crystal; symmetry; system; theory; adsorption energy of H2O by r2SCAN [eV]; adsorption energy of NH3 by r2SCAN [eV]; adsorption energy of H2O less that of NH3 by r2SCAN [eV]
Cu3SiSe4; I-42m, tetragonal; (001) face; DFT-r2SCAN; -0.44; -0.73; 0.286